{"compound": "monoclinic CrS6F2", "space_group": "C2/m", "method": "r2SCAN+rVV10", "total spin moment [μB/formula unit]": 0.00}
{"compound": "monoclinic CoCu", "space_group": "C2/m", "method": "GGA-PBE", "remark": "another spin order may be lower", "total magnetic moment [μB/formula unit]": 1.59}
{"compound": "Au3InBi2", "space_group": "R-3m", "method": "r2SCAN+rVV10", "net magnetic moment [μB per formula unit]": 0.00}
{"compound": "rhombohedral PbCd2Br6", "space_group": "R-3m", "method": "r2SCAN+rVV10", "net magnetic moment per f.u. [μB]": 0.00}
{"compound": "orthorhombic LiCoMnO4", "space_group": "Imma", "method": "r²SCAN", "total magnetic moment [μB per formula unit]": 0.00}
{"compound": "tetragonal Mn5Pd4Au", "space_group": "P4/mmm", "method": "r²SCAN", "net magnetic moment [μB per formula unit]": 0.00}
{"compound": "orthorhombic MgH(BH4)", "space_group": "I212121", "method": "r²SCAN", "net magnetic moment per f.u. [μB]": 0.00}
{"compound": "triclinic Ag2CuSbO4", "space_group": "P1", "method": "r2SCAN+rVV10", "remark": "the magnetic order is undecided", "net moment [μB/formula unit]": 0.59}
{"compound": "tetragonal Cs3FeO4", "space_group": "I4/mmm", "method": "TM", "remark": "another spin order may be lower", "magnetic moment [μB per formula unit]": 3.67}
{"compound": "monoclinic barium fluoride", "space_group": "P21/m", "method": "GGA-PBE", "total magnetic moment [μB/formula unit]": 0.00}
{"compound": "Co2SbAs", "space_group": "P-6m2", "method": "r2SCAN+rVV10", "net moment [μB/formula unit]": 0.00}
{"compound": "cubic VSi", "space_group": "F-43m", "method": "GGA-PBEsol", "remark": "another spin order may be lower", "total spin moment [μB/formula unit]": 0.55}
{"compound": "trigonal CrCdO6I", "space_group": "P-31m", "method": "r²SCAN", "remark": "doubtful; another spin order may be lower", "magnetic moment per formula unit [μB]": 1.01}
{"compound": "trigonal Mg6Co2Ag", "space_group": "P-3m1", "method": "GGA-PBEsol", "remark": "another spin order may be lower", "magnetic moment [μB/formula unit]": 0.82}
{"compound": "trigonal LiFeSe2", "space_group": "P3m1", "method": "r2SCAN+rVV10", "magnetic moment per formula unit [μB]": 0.00}
{"compound": "orthorhombic Hf5Sb3", "space_group": "Pnma", "method": "GGA-PBEsol", "magnetic moment [μB/formula unit]": 0.00}
{"compound": "tetragonal Sc5Co4Pb", "space_group": "P4/mmm", "method": "r²SCAN", "remark": "another spin order may be lower", "net magnetic moment [μB/formula unit]": 1.40}
{"compound": "orthorhombic NiCo3B2", "space_group": "Fmm2", "method": "r²SCAN", "remark": "other calculations of this phase find no net moment", "total magnetic moment [μB per formula unit]": 4.22}
{"compound": "hexagonal neptunium triiodide", "space_group": "P63/m", "method": "HSE", "remark": "not the ground state", "magnetic moment [μB per formula unit]": 4.0}
{"compound": "rhombohedral Ca3LaBi3", "space_group": "R3c", "method": "r2SCAN+rVV10", "magnetic moment per formula unit [μB]": 0.00}
{"compound": "cubic Gd4IrCd", "space_group": "F-43m", "method": "r²SCAN", "magnetic moment per formula unit [μB]": 3.7}
{"compound": "Cd3Te2S", "space_group": "Cc", "method": "HSE06+D3", "total spin moment per formula unit [μB]": 0.00}
{"compound": "tetragonal UAsTe", "space_group": "P4/nmm", "method": "r²SCAN", "total magnetic moment [μB/formula unit]": 2.58}
{"compound": "hexagonal ScVSe2Te2", "space_group": "P-6m2", "method": "LAK", "remark": "another spin order may be lower", "total magnetic moment [μB per formula unit]": 1.40}